Simulation summary

amorphous Si81P19 oxide | r2SCAN+rVV10 (remark: a learned potential made the glass) | density (d) 2.301 g/cm3 | Young's modulus (Y) 62.653 GPa | mean coordination of the cations 4.026 | mean bond length 1.610 Å | ΔE_f -2.814 eV per atom
Ge4Te3S (R3m) | r²SCAN | theoretical density 5.56 g/cm3 | decomposition energy ΔE_d (compound minus competing phases) 91 meV/atom | atomization energy per atom 3.19 eV per atom
FeGeS2 (Pmn21) | r2SCAN+rVV10 | theoretical density 3.92 g/cm3 | decomposition energy ΔE_d (compound minus competing phases) 68 meV/atom | atomization energy per atom 4.15 eV per atom
LaNiZnGe (R3m) | r²SCAN | theoretical density 7.071 g/cm3 | average distance from each atom to its closest neighbor 2.598 Å | lattice constant a 4.133 Å | lattice constant c 15.99 Å | average Ge-site bond length (6 nearest neighbors) 2.513 Å
PbHgSeTe (P2/m) | r²SCAN | theoretical density 8.681 g/cm3 | average distance from each atom to its closest neighbor 2.911 Å | lattice constant a 7.384 Å | b 4.433 Å | lattice constant c 7.497 Å | cell angle beta (conventional cell) 106.7 degrees
amorphous Ga10Si10Se31.2S48.8 (at.%) | a learned potential | mass per unit volume 2.865 g/cm3 | atomic number density ρ_0 34.454 atoms/nm³ | mean coordination number 2.440
amorphous (SiO2)0.682(Al2O3)0.136(ZnO)0.182 | r2SCAN+rVV10 (remark: a learned potential made the glass) | density (d) 2.847 g/cm3 | Young's modulus (Y) 80.758 GPa | mean coordination of the cations 4.100 | mean bond length 1.724 Å | ΔE_f -2.826 eV per atom
amorphous (ZrO2)0.953(Y2O3)0.047 | r2SCAN+rVV10 (remark: a learned potential made the glass) | density (d) 5.606 g/cm3 | Young's modulus (Y) 155.068 GPa | mean coordination of the cations 6.723 | mean bond length 2.159 Å | ΔE_f -3.696 eV per atom
TaV8Zn3Ga2C4 (P-6m2) | r²SCAN | theoretical density 7.27 g/cm3 | decomposition energy ΔE_d (compound minus competing phases) 57 meV/atom | atomization energy per atom 5.20 eV per atom | total density of states (TDOS) at E_F 0.59 per eV per atom
Sc3ZrN4 (Pm-3m) | r²SCAN | theoretical density 5.09 g/cm3 | decomposition energy ΔE_d (compound minus competing phases) -5 meV/atom | atomization energy per atom 6.78 eV per atom | total density of states (TDOS) at E_F 0.13 per eV per atom
TaGaF3 (Pm-3m) | r²SCAN | theoretical density 6.834 g/cm3 | average distance from each atom to its closest neighbor 2.281 Å | lattice constant a 4.213 Å | average Ta-site bond length (6 nearest neighbors) 2.106 Å
Cu9Co8Se16 (I-42m) | PBEsol | theoretical density 6.24 g/cm3 | decomposition energy ΔE_d (compound minus competing phases) 153 meV/atom | total density of states (TDOS) at E_F 0.72 per eV per atom
amorphous (ZrO2)0.47(TiO2)0.31(HfO2)0.11(MgO)0.11 | r2SCAN+rVV10 (remark: a learned potential made the glass) | mass per unit volume 5.35 g/cm3
Ga4SbAs2P (Pmn21) | r2SCAN+rVV10 | theoretical density 5.21 g/cm3 | decomposition energy ΔE_d (compound minus competing phases) 30 meV/atom | atomization energy per atom 3.44 eV per atom
CaCdO2 (P4/mmm) | r²SCAN | theoretical density 5.73 g/cm3 | decomposition energy ΔE_d (compound minus competing phases) 2 meV/atom
cubic double perovskite strontium aluminum niobate, -3% biaxial strain in the (001) plane | HSE06 | theoretical density 5.739 g/cm3 | average distance from each atom to its closest neighbor 2.042 Å | shortest O nearest-neighbour distance 1.837 Å | largest O–ligand distance in the first coordination shell 1.996 Å | perpendicular strain ε_⊥ along the (001) normal 2.552 %
Ba3Cd2P4 (C2/m) | r2SCAN+rVV10 | theoretical density 5.12 g/cm3 | decomposition energy ΔE_d (compound minus competing phases) -5 meV/atom | atomization energy per atom 3.61 eV per atom
ZnSiBi2 (I-42d) | HSE06+D3 | theoretical density 7.29 g/cm3 | decomposition energy ΔE_d (compound minus competing phases) 253 meV/atom
ordered Hg0.2Cd0.8Te (R3m) | r²SCAN | theoretical density 6.06 g/cm3 | decomposition energy ΔE_d (compound minus competing phases) 2 meV/atom | atomization energy per atom 2.10 eV per atom
CdZn11Ti24O60 (Imm2) | r²SCAN | theoretical density 3.81 g/cm3 | decomposition energy ΔE_d (compound minus competing phases) 115 meV/atom | atomization energy per atom 5.92 eV per atom
amorphous Ag10Ge17S73 (at.%) | r2SCAN+rVV10 (remark: a learned potential made the glass) | mass per unit volume 3.16 g/cm3
CuZrVS4 (Imma) | r²SCAN | theoretical density 4.21 g/cm3
Mg2Ga2O5 (Imma), no spin | r²SCAN | theoretical density 4.88 g/cm3 | atomization energy per atom 5.07 eV per atom
amorphous Si0.78B0.22O0.7N0.79 | r2SCAN+rVV10 (remark: a learned potential made the glass) | density (d) 2.576 g/cm3 | Young's modulus (Y) 147.702 GPa | mean coordination of the cations 3.749 | mean bond length 1.649 Å | ΔE_f -1.801 eV per atom
amorphous Ge30Si9Sb19Se42 (at.%) | a learned potential | mass per unit volume 4.602 g/cm3 | atomic number density ρ_0 34.373 atoms/nm³ | mean coordination number 3.047
MgBePH (P3m1) | r²SCAN | theoretical density 2.240 g/cm3 | average distance from each atom to its closest neighbor 1.807 Å | lattice constant a 3.575 Å | lattice constant c 4.373 Å | average Mg-site bond length (3 nearest neighbors) 2.148 Å
FeCr2S4 (C2/m) | r²SCAN | theoretical density 4.06 g/cm3 | decomposition energy ΔE_d (compound minus competing phases) 30 meV/atom | atomization energy per atom 4.25 eV per atom; vs experiment: FeCr2S4 (daubreelite, spinel, Fd-3m): density = 3.81 g/cm³
La2Co2Ru (C2/m) | r²SCAN | theoretical density 7.42 g/cm3 | decomposition energy ΔE_d (compound minus competing phases) 292 meV/atom | atomization energy per atom 4.62 eV per atom | total density of states (TDOS) at E_F 0.58 per eV per atom
amorphous Fe78B17Ta5 | r²SCAN (remark: a learned potential made the glass) | density (d) 8.173 g/cm3 | mean coordination number 12.33 | mean bond length 2.515 Å | ΔE_f 0.046 eV per atom
amorphous Hf60Al40 oxynitride with 41% N | r2SCAN+rVV10 (remark: a learned potential made the glass) | density (d) 7.723 g/cm3 | Young's modulus (Y) 169.082 GPa | mean coordination of the cations 5.238 | mean bond length 2.034 Å | ΔE_f -2.676 eV per atom
V2Re (I4/mmm) | r²SCAN | theoretical density 11.77 g/cm3 | decomposition energy ΔE_d (compound minus competing phases) -10 meV/atom | atomization energy per atom 5.95 eV per atom | total density of states (TDOS) at E_F 0.44 per eV per atom
TaBeB (P63/mmc) | r²SCAN | theoretical density 11.26 g/cm3 | decomposition energy ΔE_d (compound minus competing phases) 18 meV/atom | atomization energy per atom 6.69 eV per atom | total density of states (TDOS) at E_F 0.08 per eV per atom